Simulation summary

compound	space group	method	result
MoW3Ru10Cu2	Imm2	PBEsol	unit cell volume 435.9 Å³; number of atoms in the cell 32
GaAgSeS	I2₁2₁2₁, No. 24	PBEsol	unit cell volume 360.0 Å³; number of formula units Z 4; volume per atom 22.50 Å³
Zn₂CuNi	P4/mmm, No. 123	r2SCAN	unit cell volume 48.12 Å³; number of atoms in the cell 4; volume per atom 12.03 Å³
Sc₂SiS	Cmcm, No. 63	r2SCAN	unit cell volume (Z = 4) 286.6 Å³; volume per atom 17.91 Å³
Sn	Pm3̄m, No. 221	r2SCAN	unit cell volume 28.44 Å³; number of atoms in the cell 1; volume per atom 28.44 Å³
LiNa₂Sb	P6₃/mmc, No. 194	PBEsol	unit cell volume 203.0 Å³; number of formula units Z 2; volume per atom 25.38 Å³
CuRb₂Cs₃Sb₂	R3̄m, No. 166	rev-vdW-DF2	unit cell volume (hexagonal axes, Z = 3) 1019 Å³; volume per atom 42.47 Å³
TiZrSi₄	Pmma, No. 51	PET-OMAD-S (machine-learned potential)	unit cell volume (12 atoms) 181.4 Å³
GaIn₇Se₄S₄	P3m1, No. 156	r2SCAN+D3(BJ)	unit cell volume 437.8 Å³; number of atoms in the cell 16
InPd₂Zr₂	P4/mbm, No. 127	r2SCAN	unit cell volume (Z = 2) 193.2 Å³
Ti₂LaO₅F	Pnma, No. 62	r2SCAN	unit cell volume 442.1 Å³; number of atoms in the cell 36
Al₂InSbAs₂	Cmc2₁, No. 36	r2SCAN+rVV10	unit cell volume (24 atoms) 630.2 Å³; volume per atom 26.26 Å³
Al₂AuCuSe₄	I4̄, No. 82	CAM-B3LYP	unit cell volume (16 atoms) 373.3 Å³
Bi₂PrO₄Cl	P4/mmm, No. 123	vdW-DF-cx	unit cell volume 138.6 Å³; number of atoms in the cell 8
Ta₂MnCoTe₄	Pmn2₁, No. 31	r2SCAN+rVV10	unit cell volume (Z = 2) 375.5 Å³
NaHSeO₄	I4̄, No. 82	SevenNet-l3i5 (machine-learned potential)	unit cell volume (Z = 2) 173.9 Å³
LiGeN	P3m1, No. 156	vdW-DF-cx	unit cell volume (Z = 1) 36.24 Å³; volume per atom 12.08 Å³
SnCd₂Se₄	I4̄2m, No. 121	r2SCAN	unit cell volume (Z = 2) 420.1 Å³
Y₂Si	I4/mmm, No. 139	r2SCAN	unit cell volume 328.4 Å³; number of atoms in the cell 12
GaBN2	P-6m2	r2SCAN+rVV10	unit cell volume 50.01 Å³; number of atoms in the cell 4; volume per atom 12.50 Å³
CoLaGe₃	I4mm, No. 107	LDA	unit cell volume 176.9 Å³; number of formula units Z 2; volume per atom 17.69 Å³
Bi₂RhZr₆	P6̄2m, No. 189	r2SCAN	unit cell volume (Z = 1) 203.1 Å³
GaIn₃Se₃S	Pm, No. 6	r2SCAN+D4	unit cell volume (16 atoms) 444.4 Å³
Li₂GeSiO₅	P1, No. 1	r2SCAN+rVV10	unit cell volume 106.6 Å³; number of formula units Z 1
ZnCdCu₄Pb₂Se₈	P4̄2m, No. 111	r2SCAN	unit cell volume (16 atoms) 394.7 Å³
Ni₂Cu₄SiGeO₁₀	Cm, No. 8	PET-OMat-S (machine-learned potential)	unit cell volume 427.4 Å³; number of formula units Z 2
Pt₂S₂SeTe	P2₁/m, No. 11	r2SCAN+D3(BJ)	unit cell volume 254.6 Å³; number of atoms in the cell 12
BiRuSc₂O₆	R3, No. 146	MACE-MPA-0 (machine-learned potential)	unit cell volume (hexagonal axes) 385.6 Å³; number of formula units Z 3
Ir₄NiY₂Ge₃	P4̄m2, No. 115	r2SCAN	unit cell volume 173.0 Å³; number of atoms in the cell 10
ZnS	Cmcm, No. 63	LDA	unit cell volume (Z = 4) 134.8 Å³; volume per atom 16.85 Å³
AuRuSc₂	Fm3̄m, No. 225	r2SCAN+rVV10	unit cell volume 279.8 Å³; number of atoms in the cell 16
MnMo	Cmme, No. 67	r2SCAN	unit cell volume (Z = 4) 121.1 Å³